Crystal & Symmetry & System & Functional & Result \\
\hline
tin(IV) iodate & P-1, no. 2 & - & r²SCAN+rVV10 & mean Sn on-site force constant 403 N/m; mean I on-site force constant 580 N/m; mean O on-site force constant 220 N/m \\
BaGaGeH & P3m1, no. 156 & - & r²SCAN + spin-orbit coupling & spin splitting ΔEVB 0.00 meV; spin splitting of the conduction band 0.00 meV; linear spin-splitting coefficient of the conduction band 0.18 eV Å \\
Mo0.25Ge0.75O2 & P4_2/mnm, no. 136 & configurationally random alloy & r²SCAN+U & atomic volume 9.9 Å^3/atom \\
AgCuCdSnS4 & I-4, no. 82 & - & DFT-PBEsol & formation enthalpy -0.39 eV/atom \\